DFT results

LaGeF7 (space group P2_1/c) | r2SCAN | electron effective mass at 4° from the a axis 43 m₀ | m_e*[010] 49 m₀
Li4VN3 (space group Ibca) | r2SCAN | effective mass of electrons along the crystallographic a axis 0.77 m₀ | electron mass parallel to the c-axis 2.9 m₀ | m_e*[010] 3.4 m₀
CaInAlS4 (space group Cmcm) | r2SCAN | electron mass parallel to the c-axis 0.19 m₀ | m_e*[010] 0.45 m₀ | effective mass of electrons along the crystallographic a axis 0.52 m₀
Na6IrO6 (space group R-3) | r2SCAN | electron mass m* in the basal (ab) plane 7.7 m₀ | electron mass parallel to the c-axis 5.8 m₀
BiCmO2Cl2 (space group P4mm) | r2SCAN | electron mass m* in the basal (ab) plane 0.32 m₀ | electron mass parallel to the c-axis 0.36 m₀
Na2ThPuN4 (space group P2/m) | r2SCAN | m_e*[010] 0.51 m₀ | electron effective mass at 9° from the a axis 28 m₀
CsTlPbS2 (space group C2/m) | r2SCAN+rVV10 | conduction-band effective mass at 2° from the normal to the (001) plane 0.21 m₀ | electron effective mass at 2° from the a axis 0.97 m₀ | m_e*[010] 1.9 m₀
LiBaBiCl6 (space group P312) | r2SCAN+rVV10 | electron mass m* in the basal (ab) plane 1.1 m₀ | electron mass parallel to the c-axis 0.87 m₀
RbNaLiBr3 (space group C2/m) | r2SCAN+rVV10 | conduction-band effective mass at 4° from the normal to the (001) plane 0.37 m₀ | m_e*[010] 0.39 m₀ | electron effective mass at 4° from the a axis 0.44 m₀
AgVO3·H2O (space group Pnma) | r2SCAN+rVV10 | m_e*[010] 4.1 m₀ | effective mass of electrons along the crystallographic a axis 12 m₀
Rb3Os2Br9 (space group P6_3/mmc) | r2SCAN+rVV10 | electron mass m* in the basal (ab) plane 2.3 m₀ | electron mass parallel to the c-axis 23 m₀
Hg2Mo2O7 (space group P-1) | r2SCAN | m_e* at 11° from [110] 0.52 m₀ | m_e* at 5° from [1−10] 1.6 m₀ | conduction-band effective mass at 11° from the normal to the (001) plane 2.8 m₀
CrCmO3 (space group Pnma) | r2SCAN+U | m_e*[010] 0.98 m₀ | electron mass parallel to the c-axis 1.4 m₀ | effective mass of electrons along the crystallographic a axis 1.4 m₀
MgMn2Se3 (space group Immm) | r2SCAN | effective mass of electrons along the crystallographic a axis 0.67 m₀ | electron mass parallel to the c-axis 0.82 m₀ | m_e*[010] 4.2 m₀
Ca(VO)2(PO4)2·4H2O (space group P1) | r2SCAN+U | m_e* at 6° from b 8.4 m₀ | electron effective mass at 6° from the a axis 10 m₀
BaPaTaO6 (space group P-31c) | r2SCAN | electron mass parallel to the c-axis 49 m₀
CsKBi2O4 (space group C2) | r2SCAN | m_e*[010] 0.64 m₀ | electron effective mass at 19° from the a axis 0.72 m₀ | conduction-band effective mass at 19° from the normal to the (001) plane 2.1 m₀
C15H18O2 (space group P-1) | r2SCAN+rVV10 | electron effective mass at 10° from the a axis 1.7 m₀ | m_e* at 11° from [011] 3.8 m₀ | m_e* at 10° from [1−11] 15 m₀
C6H4CdN2O4S3 (space group P2_12_12_1) | r2SCAN+rVV10 | effective mass of electrons along the crystallographic a axis 9.4 m₀ | m_e*[010] 16 m₀ | electron mass parallel to the c-axis 39 m₀
Ta3Ni5Sb5 (space group C2) | r2SCAN | electron effective mass at 14° from the c axis 0.49 m₀ | m_e*[010] 0.68 m₀ | effective electron mass at 14° to the a* axis 4.0 m₀
C19H12O2S (space group P-1) | r2SCAN+rVV10 | effective electron mass at 12° to the a* axis 4.4 m₀ | m_e* at 7° from [1−1−1] 7.2 m₀
Ca2US4 (space group Pbam) | r2SCAN | m_e*[010] 2.4 m₀ | electron mass parallel to the c-axis 2.5 m₀ | effective mass of electrons along the crystallographic a axis 6.2 m₀
BiHfTaO6 (space group P-31c) | r2SCAN | electron mass m* in the basal (ab) plane 1.0 m₀ | electron mass parallel to the c-axis 0.59 m₀
C15H14O6 (space group P2_1) | r2SCAN+rVV10 | effective mass of electrons along the crystallographic a axis 5.5 m₀ | m_e*[010] 7.9 m₀
RbAgMoO4 (space group P2_1/m) | r2SCAN | m_e*[010] 1.5 m₀ | electron effective mass at 4° from the c axis 2.3 m₀ | effective electron mass at 4° to the a* axis 14 m₀
InNbO4 (space group Cmcm) | r2SCAN | electron mass parallel to the c-axis 0.42 m₀ | m_e*[010] 0.91 m₀ | effective mass of electrons along the crystallographic a axis 3.6 m₀
Ag7Hf6F31 (space group R-3) | r2SCAN | electron mass m* in the basal (ab) plane 0.64 m₀ | electron mass parallel to the c-axis 0.68 m₀
K2BaHgCl6 (space group R3) | r2SCAN+rVV10 | electron mass m* in the basal (ab) plane 1.2 m₀ | electron mass parallel to the c-axis 1.2 m₀
KGaP4O12 (space group C2/m) | r2SCAN | electron effective mass at 3° from the c axis 0.56 m₀ | m_e*[010] 0.63 m₀ | effective electron mass at 3° to the a* axis 0.65 m₀
Sr6V9O2S22 (space group P-1) | r2SCAN | electron effective mass at 11° from the c axis 12 m₀
CsRb2Cl3 (space group P-3m1) | r2SCAN+rVV10 | electron mass m* in the basal (ab) plane 0.43 m₀ | electron mass parallel to the c-axis 0.44 m₀
C8H2O4Br4 (space group C2/m) | r2SCAN+rVV10 | m_e* at 4° from [101] 1.6 m₀ | m_e*[010] 4.0 m₀ | m_e* at 16° from [10−1] 8.1 m₀